Calculated properties

Crystal, Symmetry, Case, experiment, Method, Calculated band gap [eV]
ordered Sc0.5Al0.5N, P3m1, "(0001) biaxial strain, ε = -4.5%", -, GW (G0W0@PBEsol), 4.17
AlNaSiO4, P-3, -, -, r2SCAN+U, 5.37
cadmium telluride, -, P = 4.5 GPa, "CdTe (cubic, F-43m) at ambient pressure: band gap 1.45 eV", HSE03, 1.57
Au2CuTlS2, P-31m, -, -, DD-r2SCANH with spin-orbit coupling, 1.59
MgTeCl6, P-31c, -, -, r2SCAN+rVV10, 3.23
AlSbTe, Cmc21, -, -, r2SCANh, 2.22
Mn2CuF6, C2, -, -, r2SCAN+U, 0.87
Cu2Zn3O5, Imm2, -, -, AM05, 0.00